Simulation summary

Q: What does r2SCAN+rVV10 give for Cs2LuCrS4 (R-3m)?
A: The cell volume V (hexagonal axes, Z = 3) is 599.0 Å³ and the volume per atom is 24.96 Å³.

Q: What does r2SCAN meta-GGA give for Rh4Ni (C2/m) (remark: doubtful)?
A: The cell volume V is 132.2 Å³, the number of atoms in the cell is 10 and the volume per atom is 13.22 Å³.

Task: estimate the DFT (PBEsol) result for Na2AuCoO4 (Pm).
Answer: cell volume V 111.9 Å³ and number of formula units Z 1

Task: estimate the r2SCAN meta-GGA result for Ag3Au3In (Imm2).
Answer: cell volume V (14 atoms) 252.8 Å³

Q: What does PET-OMat-S (machine-learned potential) give for CdAs2 (cadmium diarsenide) (I4_122)?
A: The cell volume V (Z = 4) is 319.7 Å³.

Task: estimate the DFT-LDA result for MgC2 (magnesium acetylide) (P4_2/mnm).
Answer: cell volume V 72.99 Å³ and number of atoms in the cell 6

Q: What does r2SCAN meta-GGA give for K2CaMg2Te4 (C2/m)?
A: The cell volume V is 628.4 Å³ and the number of formula units Z is 2.

Q: What does MACE-MPA-0 (machine-learned potential) give for ZnSc2S4 (Fd-3m)?
A: The cell volume V (56 atoms) is 1174 Å³.

Task: estimate the MACE-MPA-0 (machine-learned potential) result for CdCuGeO4 (Pmc2_1).
Answer: cell volume V (14 atoms) 161.5 Å³ and volume per atom 11.53 Å³

Q: What does DFT (PBEsol) give for Ti6NbV2Zn3 (Cmmm)?
A: The cell volume V (Z = 2) is 365.5 Å³.

Task: estimate the LAK result for CaPbTi2O6 (P4/mmm).
Answer: cell volume V (Z = 1) 121.1 Å³

Q: What does r2SCAN+U give for Sr2FePaO6 (Fm-3m)?
A: The cell volume V is 572.4 Å³ and the number of atoms in the cell is 40.

Task: estimate the HSE06 hybrid DFT result for Ge3Si (Pmm2).
Answer: cell volume V 177.1 Å³, number of formula units Z 2 and volume per atom 22.13 Å³

Q: What does r2SCAN meta-GGA give for Ca4YO(BO3)3 (yttrium calcium oxyborate) (Cm)?
A: The cell volume V (36 atoms) is 445.3 Å³ and the volume per atom is 12.37 Å³.

Task: estimate the DFT (PBE) result for BaB6 (barium hexaboride) (Pm-3m).
Answer: cell volume V (Z = 1) 77.80 Å³

Q: What does rSCAN give for tetragonal strontium titanate (I4/mcm)?
A: The cell volume V (20 atoms) is 238.8 Å³.

Task: estimate the DFT-LDA result for YScCu2Ge2 (P3m1).
Answer: cell volume V (Z = 1) 99.29 Å³ and volume per atom 16.55 Å³

Q: What does HSE06 hybrid DFT give for Y2NiCu (Amm2)?
A: The cell volume V (8 atoms) is 167.9 Å³ and the volume per atom is 20.99 Å³.

Q: What does r2SCAN meta-GGA give for BaSn2Te3 (P-3m1)?
A: The cell volume V is 217.7 Å³ and the number of atoms in the cell is 6.

Q: What does DFT (PBEsol) give for In3Si6N11 (P4bm)?
A: The cell volume V is 463.6 Å³, the number of formula units Z is 2 and the volume per atom is 11.59 Å³.

Task: estimate the MACE-MPA-0 (machine-learned potential) result for Ca2Cu2AsSb (P-6m2).
Answer: cell volume V 132.3 Å³ and number of formula units Z 1

Task: estimate the revTPSS result for Mo2CuAl5 (P-4m2).
Answer: cell volume V (Z = 1) 114.6 Å³

Q: What does r2SCAN meta-GGA give for Fe8Ga2Ge (C2/m)?
A: The cell volume V is 271.9 Å³ and the number of formula units Z is 2.

Task: estimate the rVV10 result for D022 VPt3.
Answer: cell volume V (8 atoms) 123.5 Å³ and volume per atom 15.44 Å³

Q: What does r2SCAN meta-GGA give for stannite Cu2HgSnTe4?
A: The cell volume V is 484.3 Å³, the number of formula units Z is 2 and the volume per atom is 30.27 Å³.

Q: What does PBE+D3(BJ) give for BiSbSeTe2 (R3m)?
A: The cell volume V (hexagonal axes, 15 atoms) is 458.2 Å³.

Q: What does r2SCAN meta-GGA give for LaDyNi4Ga2 (P-6m2)?
A: The cell volume V is 137.7 Å³ and the number of formula units Z is 1.

Task: estimate the r2SCAN meta-GGA result for TiNb4Zn (P4/mmm).
Answer: cell volume V (Z = 1) 103.3 Å³

Q: What does DFT (PBEsol) give for MnFe2Rh (I4/mmm) (remark: doubtful: the run may have ended in a false, metastable or unconverged electronic or spin state)?
A: The cell volume V (8 atoms) is 87.61 Å³.

Q: What does MS2 give for HgZn3S4 (P-43m)?
A: The cell volume V is 168.8 Å³, the number of formula units Z is 1 and the volume per atom is 21.11 Å³.

Q: What does rigid-ion Morse (force field) give for ordered Mg0.75Zn0.25O (Pm)?
A: The cell volume V (8 atoms) is 95.63 Å³ and the volume per atom is 11.95 Å³.

Task: estimate the PET-MAD-S 1.6 (machine-learned potential) result for Zr4Nb3N7 (C2/m).
Answer: cell volume V (28 atoms) 326.0 Å³